DFT results

* Cr1 Ru6 Sc5 (Immm): r2SCAN + SOC spin magnetization 0.08 T
* HfRhCuIn (F-43m): r2SCAN reflection dip wavelength λ_dip 580 nm, reflectivity at the dip 34 %
* Cl9 Cs1 W3 (P-3): r2SCAN+U+rVV10 E_hull 134 meV/atom, ρ 5.13 g/cm³
* Cu (100)/SrCeN2 (10-14) stack: r2SCAN+rVV10 closest atomic contact across the interface 2.03 Å, interface dipole (ID) 2.56 eV
* CsAuBrCl2 (I4/mmm): r2SCAN+rVV10 E_hull 15 meV/atom, cohesive energy 2.95 eV per atom, ρ 5.20 g/cm³, formation energy with SOC -1.208 eV per atom
* double perovskite Sr2ZnWO6 (P2_1/c), conduction-band electrons: r2SCAN + SOC Seebeck coefficient at room temperature and a carrier concentration of 1e+18 cm⁻³ -695 uV/K, Seebeck coefficient at room temperature and a carrier concentration of 1e+19 cm⁻³ -498 uV/K, Seebeck coefficient at room temperature and a carrier concentration of 1e+20 cm⁻³ -307 uV/K, Seebeck coefficient at room temperature and a carrier concentration of 1e+21 cm⁻³ -146 uV/K
* Ag3 In8 Y3 (Immm): r2SCAN density of electronic states at ε_F 0.35 per eV per atom
* hexagonal perovskite BaNiO3, substitutional Y on the Ba site (Y_Ba): r2SCAN with HSE06 band edges (remark: further charges may be stable) luminescence band width at room temperature for capture of a hole by the defect with charge 0 0.57 eV
* Ti1 V1 (P4/nmm): r2SCAN ratio of absorption cross-section to particle volume for a small sphere suspended in water at wavelengths of 400 to 700 nm 12 μm²/μm³, ratio of absorption cross-section to particle volume for a small sphere suspended in water at wavelengths of 700 to 1350 nm 6.5 μm²/μm³
* Hg2 S4 Se1 Zn3 (Cm), (010) facet, slab thickness = 5.9 Å: vdW-DF-cx surface electron affinity 3.72 eV
* Ag1 Ga1 S3 Zn1 (Cm), biaxially strained by -2% in the (001) plane: PBEsol calculated bandgap energy 0.76 eV
* P2 V1 (I4/mcm): r2SCAN magnetization M 0.00 μ_B/atom
* glassy Sb–Se–S (5 at.% Sb, 61 at.% Se and 34 at.% S): r2SCAN+rVV10 (remark: a learned potential made the glass) electronic dielectric constant 6.82, ε(0) 8.09
* zinc-blende ZnS: r2SCAN bulk modulus 79 GPa; vs experiment: bulk modulus = 76.6 GPa (β)
* Al5 Zn3 (P-1): r2SCAN heat of formation 0.09 eV per atom
* Ra3SeS2 (P-3m1): r2SCAN+rVV10 average Bader charge of Ra 1.49 e, average Bader charge of Se -1.46 e, average Bader charge of S -1.50 e
* Sr5Zn4Al (P4/mmm): r2SCAN plasma energy 4.49 eV, root-mean-square Fermi velocity 5.87 ×10⁵ m/s, ρ·λ 16.2 ×10⁻¹⁶ Ω m², smallest principal plasma frequency 4.23 eV, largest principal plasma frequency 4.61 eV, ρλ product along the best axis 14.5 ×10⁻¹⁶ Ω m²
* Cs2 S2 Se1 Sn2 (C2/m): r2SCAN+rVV10 effective electron mass in the b direction 1.0 m0, electron effective mass along a 1.3 m0, effective mass of electrons along the ab-plane normal 4.3 m0
* Y2Zr8O19 (P-4m2): r2SCAN (remark: has imaginary modes; without LO-TO splitting) highest optical phonon frequency at Γ 695 cm⁻¹
* Zn3MoN4 (Pmn21), electrons: r2SCAN + SOC maximum power factor per unit relaxation time (PF/τ) at room temperature 20 ×10¹⁰ W/(m K² s), maximum power factor per unit relaxation time (PF/τ) at 600 K 34 ×10¹⁰ W/(m K² s), maximum power factor per unit relaxation time (PF/τ) at 900 K 38 ×10¹⁰ W/(m K² s)
* V0.75Nb0.25As2 (C2/m), substitutionally disordered alloy: r2SCAN mixing energy 14.9 meV/atom, interaction parameter Ω 0.238 eV per shared site, ρ 7.05 g/cm³, relative volume deviation from Vegard's law 0.3 %
* S8 Sn3 Te1 (R-3m), holes: r2SCAN + SOC (remark: The undoped crystal's own electrons and holes change the coefficient by 10 μV/K or more up to 10¹⁹ per cm³ at 600 K and up to 10¹⁹ at 900 K, and the second set's often at heavier doping and lower temperature too. Those values, of which some even have their sign reversed, hang on the gap, and on giving electrons and holes the same relaxation time. r2SCAN usually makes a gap too narrow. HSE06 gives these bands a gap of 0.96 eV) maximum power factor per unit relaxation time (PF/τ) at room temperature 23 ×10¹⁰ W/(m K² s), maximum power factor per unit relaxation time (PF/τ) at 600 K 40 ×10¹⁰ W/(m K² s), maximum power factor per unit relaxation time (PF/τ) at 900 K 49 ×10¹⁰ W/(m K² s)
* Mg1 Pb3 Se4 (R-3m): r2SCANh calculated minimum direct band gap 1.176 eV
* ordered Hf0.4Zr0.6Ge (R-3m): PBEsol cell volume per atom 19.6 Å³ per atom